## Sc3In2AlN6 (P3m1)
DFT (PBE) results
unit-cell volume (12 atoms): 172.7 Å³

## rhombohedral Ge7Si3 (#160)
optB86b-vdW results
volume of the conventional unit cell (hexagonal axes): 680.8 Å³
number of formula units Z: 3